DFT results

When Br2 Cd1 Cl2 Tl2 (Ama2) is calculated with r2SCAN+rVV10, the mean Bader basin volume (Tl) is 30.3 Å³, the mean Bader basin volume (Cd) is 19.3 Å³, the mean Bader basin volume (Br) is 37.1 Å³ and the mean Bader basin volume (Cl) is 30.3 Å³. We ran r2SCAN+U on CoRuO₄ (cobalt ruthenium oxide) (P2₁/c) and found that its volume is 10.3 Å³/atom.